DFT results

compound	space group	system	method	atomic volume [A^3/atom]
Sn2PtSe6	P-31m	-0.75% biaxial strain in the (0001) plane	DFT-LDA	23
MoGeO₂	R-3m	-	GGA-PBEsol	12
Y₈RhIn₃	P6₃mc	-	r²SCAN	28
C4H4Cl2	P-1	at 4.5 GPa	rVV10	11
BaAgInP₂	I-4m2	-	HSEsol	23
Ca₂Cu₃Si	R-3m	-	GGA-PBEsol	17
MnCu₆Zn₅	Immm	-	r²SCAN	13
Ta4Ni3P4	Pm	-	r²SCAN	14
BePbCd₂S₄	I-42m	-	GGA-PBEsol	23
CaMg₈Cd₇O₁₆	P-1	-	r2SCANh	11
Sc₂PdAg	Fm-3m	-	r²SCAN	19
perovskite KNiF₃	-	-	r2SCAN+U	13